| compound | symmetry | case | method | remark | result |
|---|---|---|---|---|---|
| K2Pt | Fm-3m | (110) surface, 10.6 Å film | PET-MAD-S 1.6 (machine-learned potential) | - | surface energy γ 0.29 J/m2 |
| LaAuOS | Cmme | at 600 K | r2SCAN | - | a-axis lattice thermal conductivity 2.1 W/(m K); lattice contribution to the b-axis thermal conductivity 2.6 W/(m K); c-axis phonon thermal conductivity kph 0.92 W/(m K) |
| beta-tungsten monoboride | - | uniaxially strained by -1.6% along [010] | PET-OMat-S (machine-learned potential) | - | E_strain 3.315 meV per atom; stress along the uniaxial loading direction (positive for tension) -6.250 GPa |
| In2PtCa | Cmcm | - | r2SCAN | - | ħω_ph at 50% of cumulative ρ(77 K) 10 meV |
| zinc-blende GaAs | F-43m | Sn on Ga's site next to a vacancy of Ga | HSE06 | Sn_Ga–v_Ga can rearrange into a lower defect | ε(-1/0) − Ev 0.25 eV; Ec − ε(-1/0) 1.09 eV; ε(-2/-1) − Ev 0.46 eV; Ec − ε(-2/-1) 0.89 eV |
| SrRaSTe | R3m | - | PBEsol | - | min. optical phonon freq. at Γ (imag. as negative) 68.00 cm⁻¹; mean electronic dielectric constant ε∞ 5.692; n∞ (orientational average) 2.386; optical birefringence (extraordinary minus ordinary) -0.003 |
| La4MnOS6 | P63mc | (10-10) surface, ending in half a plane of Mn over S, from the bulk band edges | r2SCAN | - | surface EA 3.44 eV |
| vanadium disulfide | Pa-3 | - | r2SCAN+rVV10 | - | average volume per atom 16.9 Å^3/atom |
| Tl4PaNp3O12 | R-3 | - | r2SCAN+U | - | formation energy -2.64 eV/atom |
| Zn9Cu2Zr | I4_1/amd | - | r2SCAN | - | absolute value of the nuclear quadrupole coupling constant of copper 7.35 MHz; highest Cu NQR frequency 3.80 MHz |
| In2IrBa | Cmcm | - | r2SCAN | - | C44 30.3 GPa; C55 53.0 GPa; C66 25.3 GPa |
| potassium bismuth sulfide | R-3m | mobile electrons | HSE06 with spin–orbit coupling | - | Seebeck coefficient S at T = 900 K and doping concentration 1e+18 cm⁻³ -549 μV K⁻¹; Seebeck coefficient S at T = 900 K and doping concentration 1e+19 cm⁻³ -352 μV K⁻¹; Seebeck coefficient S at T = 900 K and doping concentration 1e+20 cm⁻³ -170 μV K⁻¹ |
| Bi4MgO8 | P-1 | - | r2SCAN | - | average volume per atom 15.2 Å^3/atom |
| GaNa5Ge2 | P2_1/m | - | r2SCAN | - | occupation n_4p per Ge atom 3.6; centroid of the occupied Ge 4p PDOS (E_VBM = 0) -1.30 eV |
| MnZrO4 | P2_1/c | cell parameters taken from TiMnO4 | LMBJ | - | net magnetic moment μ 0.00 μB per atom |
| AgTi2 | I4/mmm | Hf_Ag, substitution level 1/9 | HSE06 | - | ΔE_sub 1.13 eV |
| In0.1875Al0.5Ga0.3125As0.5625P0.4375/Ga0.8125In0.1875As heterojunction grown on GaAs(001) | - | - | HSE06 with spin–orbit coupling | - | barrier height for electrons going from In0.1875Al0.5Ga0.3125As0.5625P0.4375 to Ga0.8125In0.1875As -0.419 eV; barrier height for holes going from In0.1875Al0.5Ga0.3125As0.5625P0.4375 to Ga0.8125In0.1875As -0.541 eV; calculated band gap of In0.1875Al0.5Ga0.3125As0.5625P0.4375 1.994 eV; calculated band gap of Ga0.8125In0.1875As 1.035 eV |
| NiAu2Cr | I-4m2 | uniaxially strained by -3.6% along [110] | PBEsol | doubtful | E_strain 14.99 meV per atom |
| AgMg (110)/NbC (001) (rock salt type) stack | - | - | r2SCAN+rVV10 | - | work of separation 1.59 J/m2; adhesion work (no more than twice the surface energy of the metal) 1.59 J/m2; wetting angle 63 °; vertical distance across the interface 2.48 angstrom |
| Mg5CaSe6 | C2/m | holes | r2SCAN with spin–orbit coupling | - | Seebeck coefficient S at T = 300 K and doping concentration 1e+18 cm⁻³ 539 μV K⁻¹; Seebeck coefficient S at T = 300 K and doping concentration 1e+19 cm⁻³ 343 μV K⁻¹; Seebeck coefficient S at T = 300 K and doping concentration 1e+20 cm⁻³ 163 μV K⁻¹; Seebeck coefficient S at T = 300 K and doping concentration 1e+21 cm⁻³ 51 μV K⁻¹ |
| IrCuSr3O6 | C2/c | at 600 kelvin | r2SCAN | - | upper cut-off frequency enclosing 50% of the integrated spectral thermal conductivity κ(ω) for 100 nm grains 67 cm⁻¹; upper cut-off frequency enclosing 90% of the integrated spectral thermal conductivity κ(ω) for 100 nm grains 182 cm⁻¹ |
| KAtBr2 | R-3m | - | r2SCAN+rVV10 | - | calculated band-gap energy 1.73 eV |
| MgGe2Se3 | Immm | holes | r2SCAN with spin–orbit coupling | The undoped crystal's own electrons and holes change the coefficient by 10 μV/K or more up to 10¹⁹ per cm³ at 900 K, and the second set's often at heavier doping and lower temperature too. Those values hang on the gap, and on giving electrons and holes the same relaxation time. r2SCAN usually makes a gap too narrow. HSE06 gives these bands a gap of 0.88 eV | Seebeck coefficient S at T = 900 K and doping concentration 1e+18 cm⁻³ 178 μV K⁻¹; Seebeck coefficient S at T = 900 K and doping concentration 1e+19 cm⁻³ 335 μV K⁻¹; Seebeck coefficient S at T = 900 K and doping concentration 1e+20 cm⁻³ 180 μV K⁻¹; Seebeck coefficient S at T = 900 K and doping concentration 1e+21 cm⁻³ 94 μV K⁻¹ |
| P-1 HfZrO4(101) [baddeleyite (-101)] on R-3c AlF3(11-20) | - | - | r2SCAN+rVV10 | - | work of separation 1.88 J/m2; minimum distance across the interface d_min 1.78 angstrom; interfacial dipole -2.33 eV |
| AgNi4Hf | F-43m | - | r2SCAN | - | plasma frequency ωp 3.77 eV; root mean square (RMS) electron velocity on the Fermi surface 3.38 ×10⁵ m/s; ρ·λ 12.0 ×10⁻¹⁶ Ω m² |
| hexagonal ZIS | P6_3mc | - | r2SCAN+rVV10 | without LO-TO splitting | highest optical phonon frequency at Γ 384 cm⁻¹ |
| WCo3Ni4 | I4/mmm | - | r2SCAN with spin–orbit coupling | - | orbital moment μL of Ni for spins parallel to the c axis 0.033 μ_B; m_orb(Ni) for M ∥ a 0.030 μ_B |
| palladium tetrachloride | C2/c | - | r2SCAN+rVV10 | - | average volume per atom 23.0 Å^3/atom |
| CuRhBa2Sb2 | P-6m2 | - | r2SCAN+rVV10 | - | Ba-site Vzz -7.60 ×10²¹ V/m²; asymmetry parameter of the electric field gradient at Ba 0.00; absolute value of the nuclear quadrupole coupling constant of barium 43.4 MHz; highest Ba NQR frequency 21.7 MHz; Rh-site Vzz 4.96 ×10²¹ V/m²; asymmetry parameter of the electric field gradient at Rh 0.00 |
| Sc2NiO4 | P-1 | - | r2SCAN+U | - | maximum local magnetic moment 1.67 μ_B; saturation magnetisation μ_0M_s 0.00 T; energy of the lowest non-ferromagnetic order relative to the ferromagnetic state -25 meV per magnetic atom |
| Ir2BaSb2 | P2_1/m | - | r2SCAN | - | unscreened Drude plasma energy 3.45 eV; lowest principal unscreened plasma frequency 2.20 eV; ħω of the lowest plasmon 12.85 eV; plasmonic figure of merit −ε′/ε″ at 633 nm 0.22; absorptance averaged over the solar spectrum in the opaque limit 45 %; daylight transmission at 10 nm thickness 37 % |
| ZnInSnOx glass (Zn:In:Sn = 76:16:8) | - | - | r2SCAN+rVV10 | a learned potential made the glass | density ρ 5.964 g/cm³; tensile modulus 100.615 GPa; mean cation coordination number 4.513; average bond distance 2.026 angstrom; formation energy per atom -1.611 eV/atom |